Compound  Symmetry  System  Method  Wavenumber below which modes carry 50% of the heat in a polycrystal with 100 nm grains [1/cm]  Wavenumber below which modes carry 90% of the heat in a polycrystal with 100 nm grains [1/cm]
Cs2UO2Cl4  C2/m  at 300 K  r2SCAN+rVV10  29  246
Y2Cu(SO4)2(TeO3)2  P-1  evaluated at temperature T = 300 K  r2SCAN  58  261
MnSc2Se4  Fd-3m  evaluated at temperature T = 600 K  r2SCAN  47  139
ordered Ba0.8Ca0.2Te  R-3m  evaluated at temperature T = 300 K  r2SCAN+rVV10  53  89
Ta6S  P-1  evaluated at temperature T = 300 K  r2SCAN  67  161
ZnGaAlO4  Imma  evaluated at temperature T = 600 K  r2SCAN  104  312
SrMn3(PO4)3  Imma  evaluated at temperature T = 600 K  r2SCAN+U  72  371
Ba6PdSe5  C2/m  evaluated at temperature T = 300 K  r2SCAN+rVV10  52  95
Sr3AlP3  Pnma  evaluated at temperature T = 300 K  r2SCAN+rVV10  63  184
Na6WP4  P63mc  at 300 K  r2SCAN  49  135
inverse spinel MgIn2O4  Imma  evaluated at temperature T = 600 K  r2SCAN  80  219
SrGeS2  Pmc2_1  evaluated at temperature T = 300 K  r2SCAN  63  163
BaCrSn2F8  P-1  evaluated at temperature T = 300 K  r2SCAN+U+rVV10  45  232
MnPtS4  C2/m  evaluated at temperature T = 300 K  r2SCAN+rVV10  91  163
SrGe2P2  R-3m  evaluated at temperature T = 300 K  r2SCAN+rVV10  82  128
FeCrV4O12  C2  at 300 K  r2SCAN+U  66  183